We ran r²SCAN+U on trigonal F<sub>6</sub>MgSnV in #163 and found that its theoretical smallest direct band-gap energy E<sub>g</sub>,dir is 2.26 eV and its theoretical band gap in the presence of spin-orbit coupling is 2.14 eV. When orthorhombic Ca<sub>2</sub>Sb<sub>2</sub>Zn in #72 (at a temperature of 600 K) is calculated with r²SCAN+rVV10, the cubic-to-harmonic force ratio in percent at classical thermal displacements is 30, the percent of heat-carrying phonon scattering due to four-phonon processes is 13 and the 100 × κ<sub>C</sub>/(κ<sub>P</sub> + κ<sub>C</sub>) is 16. We ran r²SCAN+rVV10 on cubic PbTe(110) with a D88 Ti<sub>5</sub>Si<sub>3</sub>(10-10) overlayer (remark: this method failed a lab check: work of separation) and found that its interfacial work of separation is 1.89 J/m^2. When PdNi2AuIn2 in Cmmm is calculated with DFT-r2SCAN, the theoretical energy gap is 0.00 eV. We ran DFT-HSE06 on Ge on Cu's site in wurtzite-stannite Cu2HgGeS4 in Pmn21 and found that its (3+/+) thermodynamic transition level above the valence band edge is 0.17 eV and its (3+/+) thermodynamic transition level below the conduction band edge is 1.02 eV. When orthorhombic SnZn<sub>2</sub> in #63 is calculated with DFT-r2SCAN, the theoretical energy gap is 0.00 eV. We ran DFT-r2SCAN on trigonal RhRuV in #156 and found that its density of states at the Fermi level is 0.58 per eV per atom. We ran r²SCAN+rVV10 on the 119Sn nuclear gamma resonance (NGR) spectrum of monoclinic Ba<sub>2</sub>S<sub>8</sub>Sn<sub>3</sub> in #12 and found that its average isomer shift relative to CaSnO<sub>3</sub> or SnO<sub>2</sub> is 1.08 mm/s. When triclinic Mo<sub>3</sub>NiS<sub>4</sub> in #2 is calculated with DFT-r2SCAN, the density of states at the Fermi level is 0.35 per eV per atom. When a sulfur monovacancy in hexagonal AlBeLa<sub>3</sub>S<sub>7</sub> in #173 (Wyckoff position 6c at (0.11, 0.59, 0.28), growth conditions giving the defect its lowest formation energy) is calculated with r²SCAN with HSE06 band edges (remark: further charges may be stable), the energy of defect formation with the Fermi level at the gap centre is 0.34 eV. When tetragonal C<sub>2</sub>CuK in #131 is calculated with DFT-r2SCAN, the elastic shear modulus is 15.9 GPa, the Young modulus is 41.0 GPa, the Poisson's coefficient ν is 0.29, the density is 2.34 g/cm^3, the bulk modulus under hydrostatic loading is 15.9 GPa and the Ranganathan–Ostoja-Starzewski anisotropy index is 31. When the (103) surface of Ba2Mn3Sb2O2 in I4/mmm (ending in BaMn over Sb2O) is calculated with DFT-r2SCAN, the work function is 2.14 eV. When hole-type charge carriers in orthorhombic Ba<sub>2</sub>S<sub>3</sub>Sr in #71 is calculated with r²SCAN+SOC, the max. power factor/τ (T = 300 K) is 29 ×10¹⁰ W/(m K² s), the max. power factor/τ (T = 600 K) is 69 ×10¹⁰ W/(m K² s) and the max. power factor/τ (T = 900 K) is 92 ×10¹⁰ W/(m K² s). We ran DFT-r2SCAN on orthorhombic InRuSn<sub>2</sub> in #63 and found that its density of states at the Fermi level is 0.44 per eV per atom. We ran r²SCAN+rVV10 on SnSe(100) [Pnma] with a tetragonal SrGa<sub>4</sub>(101) overlayer (remark: this method failed a lab check: work of separation) and found that its interfacial work of separation is 0.848 J/m^2. We ran r²SCAN+SOC on electron carriers in tetragonal ordered ZnTe<sub>0.5</sub>S<sub>0.5</sub> in #115 and found that its max. power factor/τ (T = 300 K) is 1.6 ×10¹⁰ W/(m K² s), its max. power factor/τ (T = 600 K) is 4.4 ×10¹⁰ W/(m K² s) and its max. power factor/τ (T = 900 K) is 10 ×10¹⁰ W/(m K² s). We ran DFT-PBEsol on 3R-copper indium oxide (+4.5% [1-100]/[11-20] shear strain) (remark: doubtful) and found that its orientationally averaged effective hole mass (harmonic average) is 1.971 mₑ. When AgZn2InSe4 in I-42m is calculated with r²SCAN+rVV10, the cell volume per atom is 24.9 Å^3/atom. We ran DFT-r2SCAN on a neutral He interstitial in Cs2MoBr6 in Fm-3m (36-atom cell) and found that its maximum atomic displacement in the host lattice is 0.017 angstrom. When tetragonal IrRh<sub>3</sub>Zr<sub>4</sub> in #139 is calculated with DFT-r2SCAN, the reflectivity (450 nm) is 36 %, the reflectivity (550 nm) is 38 %, the reflectivity (633 nm) is 51 % and the reflectivity (650 nm) is 53 %. When monoclinic NiO<sub>12</sub>P<sub>4</sub> in #15 is calculated with DFT-HSE06, the theoretical smallest direct band-gap energy E<sub>g</sub>,dir is 2.43 eV. We ran DFT-r2SCAN on rhombohedral InS<sub>3</sub>Sc in #161 and found that its cell volume per atom is 21.8 Å^3/atom. When tetragonal FeNb<sub>3</sub>Ta<sub>4</sub> in #123 is calculated with DFT-r2SCAN, the size of the spin moment per iron atom with spin-orbit interaction included is 1.89 μ_B and the net μ<sub>spin</sub> (SOC) is 0.80 μB per formula unit. We ran AFQMC on cohesion (against r²SCAN) on rhombohedral B<sub>2</sub>CaGeO<sub>6</sub> in #148 and found that its AFQMC correction to the cohesive energy is -0.06 eV/atom.